Computed values

At the r²SCAN+U level, MnWICl4 (C2) shows a density of 3.76 g/cm^3.
According to Stillinger-Weber (force field), Zn₂STe (R3m) has a cell volume per atom of 24.3 Å3/atom.
At the r2SCAN meta-GGA level, beta-yttrium disilicate (C2/m) shows a density of 4.01 g/cm^3, a decomposition energy (negative if stable) of -23 meV atom⁻¹ and an atomization energy per atom of 6.91 eV/atom. In the lab, it shows a density of 4.02 g/cm³ (β, theoretical (X-ray) density).
At the r²SCAN+U level, AgNiFeF₆ (P4₂nm) shows an E_f of -2.16 eV/atom.